With r²SCAN, we obtain for Y2TaMnSi2 in P-4m2 a states at the Fermi level of 0.44 per eV per atom.

With r²SCAN, we obtain for YMg3Au4 in P4/mmm a states at the Fermi level of 0.39 per eV per atom.

Calculations on Y5Pd2Te in I4/mcm with r²SCAN yield a states at the Fermi level of 0.78 per eV per atom.

Calculations on Ta2Co12P7 in P-6 with r²SCAN yield a states at the Fermi level of 0.33 per eV per atom.